Computed values

## Mn$_2$CoPt (P4/mmm, no. 123)
r2SCAN results
magnetic moment per formula unit: 9.06 μB

## CrVO$_4$ (Cc, no. 9)
r2SCAN+U+rVV10 results
magnetic moment per formula unit: 3.0 μB

## HfCo2Sn (P4/mmm)
r2SCAN results
remark: another spin order may be lower
magnetic moment per formula unit: 2.06 μB

## PdPb$_2$ (I4/mcm, no. 140)
r2SCAN results
magnetic moment per formula unit: 0.00 μB

## CaScBi (P4/nmm, no. 129)
r2SCAN results
magnetic moment per formula unit: 0.00 μB

## cubic Laves phase TmPt$_2$
revPBE results
remark: 4f moments left out
magnetic moment per formula unit: 0.00 μB

## rutile MnF2 (P42/mnm)
PBE results
magnetic moment per formula unit: 0.00 μB

## CuAl2-type TiN$_2$
r2SCAN results
magnetic moment per formula unit: 0.00 μB

## CNCl (Pmmn, no. 59)
revPBE+D3 results
magnetic moment per formula unit: 0.00 μB

## CaSnS$_2$ (R$\bar{3}$m, no. 166)
vdW-DF3-opt2 results
magnetic moment per formula unit: 0.00 μB

## MnVI$_6$ (C2/m, no. 12)
r2SCAN+U+rVV10 results
magnetic moment per formula unit: 6.02 μB

## Mn$_3$Ge (P6$_3$/mmc, no. 194)
PBEsol results
magnetic moment per formula unit: 4.40 μB